With GGA-PBEsol, we obtain for Cu2MnRb2Te4 in #12 a cell volume V (Z = 2) of 517.9 Å³.
With rVV10, we obtain for ZrTiS4 in P-1 a cell volume V of 128.2 Å³, a number of formula units Z of 1 and a volume per atom of 21.37 Å³.
Calculations on La2RhSn4 in Amm2 with PET-OMat-S (machine-learned potential) yield a unit cell volume of 380.1 Å³ and a number of formula units Z of 2.
With revTPSS, we obtain for Be2AuGaSe4 in I-42m a unit cell volume (16 atoms) of 329.8 Å³ and a volume per atom of 20.61 Å³.
Calculations on ZnMgNa4Si2O8 in #1 with r2SCAN meta-GGA yield a unit cell volume of 200.0 Å³ and a number of formula units Z of 1.
With GGA-PBEsol, we obtain for RuHfSn2O6 in #123 a cell volume (Z = 1) of 128.1 Å³.
Calculations on ZrHf2SiO8 in #25 with GGA-PBE yield a conventional cell volume of 130.5 Å³ and a number of atoms in the cell of 12.
Calculations on cadmium telluride in #176 with r²SCAN+rVV10 yield a conventional cell volume of 509.2 Å³ and a number of formula units Z of 6.
With r2SCAN meta-GGA, we obtain for PtPd5Mn4 in #12 a volume of the unit cell of 296.4 Å³ and a number of formula units Z of 2.
Calculations on iodine bromide in #62 with r²SCAN+D4 yield a volume of the conventional unit cell (Z = 4) of 291.3 Å³.
Calculations on hexagonal LiO in P63/mmc with GGA-PBE yield a unit cell volume (8 atoms) of 66.35 Å³.
With GGA-PBE, we obtain for ordered K0.5Rb0.5CoF3 in #225 a unit cell volume (40 atoms) of 564.2 Å³.
Calculations on AlSc4N5 in #12 with PET-OMat-S (machine-learned potential) yield a cell volume V of 219.4 Å³ and a number of formula units Z of 2.
With r2SCAN meta-GGA, we obtain for RbAgThF6 in P-6 a volume of the unit cell (Z = 1) of 147.3 Å³.
Calculations on MgRh2CuB in P4/mmm with GGA-PBEsol yield a volume of the unit cell (5 atoms) of 64.31 Å³.
Calculations on Ga3Al3Sb2As4 in #156 with PET-OMAD-S (machine-learned potential) yield a unit-cell volume of 297.1 Å³, a number of atoms in the cell of 12 and a volume per atom of 24.76 Å³.
Calculations on Ga4AlPAs4 in Cm with GGA-PBEsol yield a unit cell volume of 443.1 Å³ and a number of formula units Z of 2.
Calculations on MoHf7Cr8F48 in #139 with r²SCAN+U yield a unit-cell volume of 2171 Å³ and a number of formula units Z of 2.
Calculations on SrIn2P2 in P63/mmc with r2SCAN meta-GGA yield a volume of the conventional unit cell (Z = 2) of 264.1 Å³.
With GGA-PBEsol, we obtain for Sn2Ge3Se2Te3 in Imm2 a unit cell volume of 528.8 Å³ and a number of formula units Z of 2.
Calculations on Cu2AgAsS4 in #31 with HSE06 hybrid DFT yield a unit cell volume (Z = 2) of 317.3 Å³.
With rVV10, we obtain for BiIn2LaTe6 in Cm a unit cell volume (20 atoms) of 715.7 Å³.
With GGA-PBEsol, we obtain for InCoNi2Sb in #156 a conventional cell volume (Z = 1) of 75.40 Å³.
With GFN1-xTB (tight binding), we obtain for ordered Sn0.125Si0.875 in #38 a unit cell volume (16 atoms) of 367.5 Å³ and a volume per atom of 22.97 Å³.
Calculations on manganese phosphorus trisulfide in #12 with r2SCAN meta-GGA yield a cell volume V of 429.4 Å³ and a number of formula units Z of 4.
With r²SCAN+rVV10, we obtain for InYO2 in #166 a unit cell volume (hexagonal axes) of 196.4 Å³ and a number of atoms in the cell of 12.
With r2SCAN meta-GGA, we obtain for OsHfSi in #189 a volume of the unit cell (9 atoms) of 140.0 Å³.
With GGA-PBEsol, we obtain for GaAg3La in #107 a unit cell volume (Z = 2) of 209.2 Å³.
Calculations on FeCuGeO4 in #74 with r²SCAN+rVV10 yield a unit cell volume (28 atoms) of 290.4 Å³.
Calculations on ZnBe2P2 in #160 with GGA-PBEsol yield a unit cell volume (hexagonal axes, Z = 3) of 222.4 Å³ and a volume per atom of 14.83 Å³.
Calculations on ilmenite-type LN in #148 with GGA-PBE yield a cell volume (hexagonal axes) of 344.4 Å³, a number of atoms in the cell of 30 and a volume per atom of 11.48 Å³.
Calculations on Pb2Pt3O8 in C2/m with r2SCAN meta-GGA yield a unit cell volume of 383.8 Å³, a number of atoms in the cell of 26 and a volume per atom of 14.76 Å³.